SrLaCuGaO5 in Cm was studied in r2SCAN+U, where its net moment equals 0.00 μB/atom. Within r2SCAN meta-GGA, Li2MgHfO4 in I-4m2 is found to have an energy above hull of 13 meV/atom, a cohesive energy of 5.81 eV/atom, a density of 5.95 g/cm³ and a formation energy with spin-orbit coupling of -2.984 eV/atom.